First-principles data

When MgMnTe₃V (R3m) is calculated with r²SCAN+rVV10, the volume of the conventional unit cell (hexagonal axes) is 478.1 Å³ and the number of formula units Z is 3.

When Ag₂Cl₆NaTl (R3) is calculated with WC, the volume of the conventional unit cell (hexagonal axes) is 745.1 Å³, the number of formula units Z is 3 and the volume per atom is 24.84 Å³.

We ran rev-vdW-DF2 on AlNi₂Zr (Fm-3m) and found that its volume of the conventional unit cell is 226.6 Å³, its number of formula units Z is 4 and its volume per atom is 14.16 Å³.

When beta-HgS (F-43m) is calculated with DFT-LDA, the volume of the conventional unit cell is 197.9 Å³ and the number of formula units Z is 4.

When Ru₃TaW (Cmcm) is calculated with HSE06 hybrid DFT, the volume of the conventional unit cell is 302.7 Å³ and the number of atoms in the cell is 20.

We ran r2SCAN meta-GGA on B₄MgMo (P6/mmm) and found that its volume of the conventional unit cell (Z = 1) is 54.30 Å³ and its volume per atom is 9.050 Å³.

When LiNbOsSn (F-43m) is calculated with HSE06 hybrid DFT, the volume of the conventional unit cell (Z = 4) is 250.1 Å³.

When Al₃Ga₅PSb₇ (Pmm2) is calculated with r2SCAN meta-GGA, the volume of the conventional unit cell is 446.4 Å³, the number of atoms in the cell is 16 and the volume per atom is 27.90 Å³.

We ran mBEEF on CaI2 (P-62m) and found that its volume of the conventional unit cell (9 atoms) is 326.7 Å³.

We ran SevenNet-l3i5 (machine-learned potential) on L12 FePt₃ (remark: not the ground state) and found that its volume of the conventional unit cell is 59.19 Å³ and its number of atoms in the cell is 4.

When SnO2 (P42/nmc) is calculated with optB86b-vdW, the volume of the conventional unit cell (Z = 2) is 69.54 Å³.

When KLiTe₂Zn (I-4m2) is calculated with HSE06 hybrid DFT, the volume of the conventional unit cell is 290.1 Å³ and the number of formula units Z is 2.

We ran r2SCAN meta-GGA on AgSr₂ (I4/mcm) and found that its volume of the conventional unit cell (12 atoms) is 458.7 Å³.

When NiPdV₂ (Cmmm) is calculated with r²SCAN+rVV10, the volume of the conventional unit cell is 101.0 Å³ and the number of atoms in the cell is 8.

We ran vdW-DF-cx on F₆Li₃Zn (R3) and found that its volume of the conventional unit cell (hexagonal axes, Z = 3) is 302.4 Å³ and its volume per atom is 10.08 Å³.

When Au₂Ca₂Cd₃ (C2/m) is calculated with PET-MAD-S 1.6 (machine-learned potential), the volume of the conventional unit cell is 326.3 Å³ and the number of formula units Z is 2.

When Nb2C (P-3m1) is calculated with GGA-PBE, the volume of the conventional unit cell (3 atoms) is 42.30 Å³.

We ran r²SCAN+SOC on BeBiSbSi (Cc) and found that its volume of the conventional unit cell (Z = 4) is 413.9 Å³.

We ran r2SCAN meta-GGA on AsLaSc (P4/nmm) and found that its volume of the conventional unit cell (Z = 2) is 149.7 Å³.

When Au₄Ga₄S₃Se₅ (P3m1) is calculated with DFT-LDA, the volume of the conventional unit cell is 360.4 Å³, the number of formula units Z is 1 and the volume per atom is 22.53 Å³.

When CsErS2 (R-3m) is calculated with HSEsol, the volume of the conventional unit cell (hexagonal axes) is 329.5 Å³, the number of atoms in the cell is 12 and the volume per atom is 27.46 Å³.

When BiCu₃FeO₁₂Sr₃Y₂ (Amm2) is calculated with r²SCAN+U, the volume of the conventional unit cell is 572.0 Å³, the number of formula units Z is 2 and the volume per atom is 13.00 Å³.

We ran PET-MAD-S 1.6 (machine-learned potential) on CN₂Ti₉Zn₃ (P-3m1) and found that its volume of the conventional unit cell (15 atoms) is 206.7 Å³.

When BaSrCu3O5 (Amm2) is calculated with HISS+SOC, the volume of the conventional unit cell (20 atoms) is 278.8 Å³.

When Li₂SSe₃V₂ (P3m1) is calculated with GGA-PBEsol, the volume of the conventional unit cell is 126.9 Å³, the number of atoms in the cell is 8 and the volume per atom is 15.86 Å³.

When AgBGeO₄ (I-4) is calculated with GGA-PBEsol, the volume of the conventional unit cell (14 atoms) is 165.7 Å³.

When Cr₂O₆Pt (Pnnm) is calculated with r²SCAN+U, the volume of the conventional unit cell (18 atoms) is 187.9 Å³.

We ran SOGGA on H₅IrSr₂ (I4mm) and found that its volume of the conventional unit cell is 214.5 Å³ and its number of formula units Z is 2.

When LuF3 (P-3m1) is calculated with GGA-PBE, the volume of the conventional unit cell (Z = 1) is 55.23 Å³.

When Mg4BeCdTe6 (Cm) is calculated with PET-OMat-S (machine-learned potential), the volume of the conventional unit cell is 781.6 Å³ and the number of atoms in the cell is 24.

When Al₈CaCu₂Pt₂Sr₃ (Cm) is calculated with PET-OMat-S (machine-learned potential), the volume of the conventional unit cell is 686.9 Å³ and the number of formula units Z is 2.

When tetragonal double perovskite AgAuCl₆Cs₂ is calculated with DFT-LDA, the volume of the conventional unit cell (20 atoms) is 525.8 Å³ and the volume per atom is 26.29 Å³.